Calculated properties

[r2SCAN] Rb2WO4 [Fd-3m]: unit cell volume (Z = 8) = 1104 Å³
[optB86b-vdW] PtTe2 [Pnnm]: unit-cell volume (Z = 2) = 155.8 Å³, volume per atom = 25.97 Å³
[PBE] TeSe5 [C2]: unit cell volume = 353.4 Å³, number of atoms in the cell = 12
[r2SCAN+U] MnPaSbO6 [P-31c]: cell volume V (Z = 2) = 238.7 Å³
[r2SCAN+rVV10] LiAgF4 [Cmc21]: unit cell volume (Z = 4) = 289.2 Å³, volume per atom = 12.05 Å³
[r2SCAN] In3SiCP2N [Pm]: volume of the unit cell = 146.7 Å³, number of atoms in the cell = 8, volume per atom = 18.34 Å³
[PBE] Sc2InN3 [P-3m1]: unit cell volume (Z = 1) = 71.64 Å³
[r2SCAN+rVV10] NpO2(SeO3) [P21/m]: unit cell volume (14 atoms) = 204.5 Å³
[PET-OMat-S (machine-learned potential)] Ba3Cd2Sb4 [C2/m]: conventional cell volume = 649.2 Å³, number of formula units Z = 2
[PET-OMAD-S (machine-learned potential)] GaAlAsSb [P3m1]: unit cell volume = 103.6 Å³, number of formula units Z = 1
[r2SCAN+rVV10] Sn2SeCl2 [P-3m1]: unit-cell volume (Z = 1) = 141.5 Å³
[r2SCAN] CdSrMgMoO6 [F-43m]: unit cell volume (Z = 4) = 478.3 Å³, volume per atom = 11.96 Å³